First-principles data

DFT-r2SCAN predicts that the Mössbauer hyperfine parameters of 193Ir in Nb<sub>14</sub>FeIr (P4/mmm) has an Ir isomer shift δ (vs. Ir metal) of 1.41 mm/s.